crystal  space group  theory  result
orthorhombic ordered Sr0.25Ca0.75Te0.25S0.75  Amm2, #38  PET-MAD-S 1.6 (machine-learned potential)  unit cell volume 425.0 Å³; number of atoms in the cell 16
NaAcSb2Te  P4/nmm  r2SCAN+rVV10  unit-cell volume (10 atoms) 303.0 Å³
rhombohedral sodium hexachlorozirconate  R-3, #148  r2SCAN+D3(BJ)  unit cell volume (hexagonal axes) 690.9 Å³; number of formula units Z 3; volume per atom 25.59 Å³
monoclinic calcium tellurite  P2_1, #4  DFT (r2SCAN)  unit cell volume 515.4 Å³; number of formula units Z 6; volume per atom 17.18 Å³
tetragonal Ga2GeSe  I-42d, #122  DFT-PBEsol  cell volume V (Z = 4) 381.9 Å³
α-diplatinum silicide  -  r2SCAN+rVV10  cell volume (6 atoms) 91.83 Å³
rhombohedral ordered W0.5Mo0.5B2  R-3m, #166  DFT-PBEsol  unit cell volume (hexagonal axes, 36 atoms) 324.9 Å³; volume per atom 9.024 Å³
tetragonal ordered AlSb0.8As0.2  I-4, #82  PET-MAD-S 1.6+D3(BJ) (machine-learned potential)  volume of the conventional unit cell (20 atoms) 553.2 Å³
rhombohedral Ge3Si  R3m, #160  hybrid DFT (HSE06)  unit cell volume (hexagonal axes) 265.3 Å³; number of formula units Z 3
Na2AcLuS4  P2/m  DFT (r2SCAN)  volume of the conventional unit cell (8 atoms) 196.8 Å³; volume per atom 24.60 Å³
tetragonal AgZr2  I4/mmm, #139  OFR2  cell volume V 125.6 Å³; number of formula units Z 2
rhombohedral Hf3AlN5  R-3m, #166  DFT (r2SCAN)  cell volume V (hexagonal axes) 2622 Å³; number of formula units Z 24; volume per atom 12.14 Å³
Ti2RuNi2Pt5  P4/mmm  DFT (r2SCAN)  unit-cell volume 142.0 Å³; number of atoms in the cell 10; volume per atom 14.20 Å³
Sr3GeN3  R-3  DFT (r2SCAN)  volume of the conventional unit cell (hexagonal axes, Z = 6) 795.9 Å³; volume per atom 18.95 Å³
Fe3Ir3AsP2  Pm  MACE-MPA-0 (machine-learned potential)  unit cell volume (9 atoms) 119.5 Å³; volume per atom 13.28 Å³
monoclinic Pu2NiO8  C2/m, #12  DFT (r2SCAN)  conventional cell volume 269.3 Å³; number of formula units Z 2
orthorhombic ZnCs4O3  Aea2, #41  DFT (r2SCAN)  cell volume V (Z = 4) 945.0 Å³; volume per atom 29.53 Å³
Sn2BiNbO6  P4/mmm  MACE-MPA-0 (machine-learned potential)  unit cell volume 154.5 Å³; number of atoms in the cell 10; volume per atom 15.45 Å³
tetragonal BiAcTe4  P4/nmm, #129  r2SCAN+rVV10  unit cell volume 397.4 Å³; number of formula units Z 2; volume per atom 33.12 Å³
Pd2AgGa  I4/mmm  DFT (r2SCAN)  unit cell volume 121.4 Å³; number of atoms in the cell 8; volume per atom 15.17 Å³
orthorhombic MnNdB4  Pbam, #55  DFT (r2SCAN)  unit cell volume (24 atoms) 251.8 Å³; volume per atom 10.49 Å³
tetragonal FeZr2H5  P4/ncc, #130  DFT (r2SCAN)  volume of the conventional unit cell (32 atoms) 270.7 Å³
orthorhombic NbSnSrN3  Pnma, #62  DFT (r2SCAN)  unit cell volume 445.9 Å³; number of atoms in the cell 24
Au2Cl3F  C2  rVV10  unit cell volume 276.9 Å³; number of formula units Z 2; volume per atom 23.08 Å³